Simulation summary

formula & space group & system & method & remark & result \\
\hline
Ti2CoN2 & I4/mmm, No. 139 & - & r²SCAN & doubtful & max. atomic spin moment ms 1.006 Bohr magnetons \\
Cs2TaBrI5 & I4mm, No. 107 & S-on-Br substitution, site fraction 1/4 & GGA-PBEsol & - & DOS near EF (about ±0.4 eV) 0.618 states/eV per atom \\
CsLaSiS4 & P2_1/m, No. 11 & - & r2SCAN+rVV10 & - & electron effective mass me* along the b direction 1.1 m0; me* at 9° from a 1.6 m0; electron effective mass at 9° from the normal to the ab plane 3.6 m0 \\
Cu2Sn2O5 & P1, No. 1 & - & r2SCAN+rVV10 & - & density 7.06 g/cm3; formation energy with respect to competing phases 63 meV per atom; E_coh per atom 4.69 eV atom⁻¹; electronic DOS g(EF) 0.07 per eV per atom \\
C3H7O8Yb & P-1, No. 2 & - & r2SCAN+rVV10 & - & elastic stiffness C45 1.8 GPa; elastic stiffness C46 -2.5 GPa; elastic stiffness C56 -2.1 GPa \\
Sr2HgGe & Fm-3m, No. 225 & - & r²SCAN & - & Poisson's ratio from the Hill-averaged bulk and shear moduli 0.209; polycrystalline P-wave velocity 3.428 km/s; transverse acoustic velocity vT in polycrystalline form 2.079 km/s; Debye temperature from elastic wave velocities 220.8 K \\
ordered Hf0.5Zr0.5O2 & Pc, No. 7 & F-on-O substitution paired with a Hf monovacancy, ordered alloy phase & PBE0 & F_O–v_Hf(+1) can rearrange into a lower defect; the host may rearrange around F_O–v_Hf(+1); F_O–v_Hf can rearrange into a lower defect; v_Hf(0) can rearrange into a lower defect; the host may rearrange around v_Hf(0); v_Hf can rearrange into a lower defect & pairing energy for (F_O–V_Hf)[+] from F_O[+] + V_Hf[0] (positive means attraction) 0.52 eV \\
monoclinic CBr4 & C2/c & at 2 GPa & DFT-LDA & - & calculated band gap Eg 2.48 eV \\
Fe2As3P & Pm & - & r²SCAN & - & average electron effective mass 1.30 m0 \\
VRu3Si2 & P4/mmm, No. 123 & - & r2SCAN with spin–orbit coupling & - & spin contribution to the magnetization 0.18 T \\
LaNiAl3 & I4mm, No. 107 & - & r²SCAN & - & interband contribution to ε2 at 0.5 eV 67; interband contribution to ε2 at 0.75 eV 43; interband contribution to ε2 at 1 eV 22; interband contribution to ε2 at 1.25 eV 17; interband contribution to ε2 at 1.5 eV 21; interband contribution to ε2 at 2 eV 19 \\
SrCaMgP2 & Cmc2_1, No. 36 & conduction electrons & HSE06 with spin–orbit coupling & - & Seebeck coefficient α for a doping density of 1e+18/cm³ at 300 K -394 μV/K; Seebeck coefficient α for a doping density of 1e+19/cm³ at 300 K -204 μV/K; Seebeck coefficient α for a doping density of 1e+20/cm³ at 300 K -64 μV/K \\
ScTiB4 & P6/mmm, No. 191 & - & r²SCAN & - & unscreened intraband plasma energy 5.32 eV; minimum principal-axis bare plasma energy ħω_p,min 5.11 eV; lowest volume plasmon energy Ep 21.36 eV; fraction of incident sunlight absorbed by an opaque specimen 49 %; T_vis of a 10 nm film 27 %; hyperbolic window width 0.00 eV \\
ordered Ga0.75Al0.25Sb0.25As0.75 & Pmm2, No. 25 & - & GFN1-xTB (tight binding) & - & V/N 24.5 Å³/atom \\
TaMo2 & P4/mmm, No. 123 & - & EAM (force field) & - & bulk modulus 235 GPa \\
ordered Mg0.25Zn0.75O & Pmn2_1, No. 31 & Mg monovacancy & HSE & - & E(-/2-) - E_VBM 1.51 eV; E_CBM - E(-/2-) 1.69 eV \\